Calculated properties

DFT (r2SCAN) run on MgSnN2 in Pna21 finished: hole effective mass along [001] = 0.50 m_e, hole effective mass along a = 2.9 m_e, mh* along b = 3.0 m_e